Computed values

SiC₉ glass (density 3.235 g/cm³); r2SCAN+rVV10 (remark: a learned potential made the glass); vibrational entropy at 300 K: 0.583 k_B per atom; zero-point energy: 157 meV/atom
Si-Ca-O-N glass (cation ratio Si:Ca = 66:34, N/(N+O) = 0.26); r2SCAN+rVV10 (remark: a learned potential made the glass); vibrational entropy at 300 K: 1.84 k_B per atom; zero-point energy: 93.2 meV/atom
an amorphous solid of 47.7% Li2O, 52.3% B2O3 by moles; r2SCAN+rVV10 (remark: a learned potential made the glass); vibrational entropy at 300 K: 1.58 k_B per atom; zero-point energy: 110 meV/atom
Sn-In-Ga-O glass (cation ratio Sn:In:Ga = 58:24:18); r2SCAN+rVV10 (remark: a learned potential made the glass); vibrational entropy at 300 K: 2.43 k_B per atom; zero-point energy: 67.4 meV/atom
Hf-Al-La-O-N glass (cation ratio Hf:Al:La = 76:18:6, N/(N+O) = 0.24); r2SCAN+rVV10 (remark: a learned potential made the glass); vibrational entropy at 300 K: 2.38 k_B per atom; zero-point energy: 70.2 meV/atom
amorphous Si56Al44 oxide; r2SCAN+rVV10 (remark: a learned potential made the glass); vibrational entropy at 300 K: 1.68 k_B per atom; zero-point energy: 99.0 meV/atom
amorphous Al69Ge14Si9B8 oxide; r2SCAN+rVV10 (remark: a learned potential made the glass); vibrational entropy at 300 K: 1.65 k_B per atom; zero-point energy: 93.8 meV/atom
In-Sn-Zn-O glass (cation ratio In:Sn:Zn = 59:31:10); r2SCAN+rVV10 (remark: a learned potential made the glass); vibrational entropy at 300 K: 2.62 k_B per atom; zero-point energy: 62.6 meV/atom
LaAlHfOx glass (La:Al:Hf = 47:28:25); r2SCAN+rVV10 (remark: a learned potential made the glass); vibrational entropy at 300 K: 2.60 k_B per atom; zero-point energy: 65.2 meV/atom
amorphous C81Si19 at 2.140 g/cm³; r2SCAN+rVV10 (remark: a learned potential made the glass); vibrational entropy at 300 K: 1.016 k_B per atom; zero-point energy: 137 meV/atom
zirconium silicon oxide glass (Zr₀.₇₃Si₀.₂₇O₂); r2SCAN+rVV10 (remark: a learned potential made the glass); vibrational entropy at 300 K: 2.09 k_B per atom; zero-point energy: 77.9 meV/atom
amorphous Si74Zr16B10 oxide; r2SCAN+rVV10 (remark: a learned potential made the glass); vibrational entropy at 300 K: 1.80 k_B per atom; zero-point energy: 101 meV/atom
amorphous Ti51Pb40Nb9 oxide; r2SCAN+rVV10 (remark: a learned potential made the glass); vibrational entropy at 300 K: 2.86 k_B per atom; zero-point energy: 62.6 meV/atom
SiC glass (atomic ratio Si:C = 59:41, density 2.500 g/cm³); r2SCAN+rVV10 (remark: a learned potential made the glass); vibrational entropy at 300 K: 1.55 k_B per atom; zero-point energy: 88.9 meV/atom
TiNbTeOx glass (Ti:Nb:Te = 71:9:20); r2SCAN+rVV10 (remark: a learned potential made the glass); vibrational entropy at 300 K: 2.25 k_B per atom; zero-point energy: 72.1 meV/atom
amorphous In50Al27Sn23 oxide; r2SCAN+rVV10 (remark: a learned potential made the glass); vibrational entropy at 300 K: 2.35 k_B per atom; zero-point energy: 70.2 meV/atom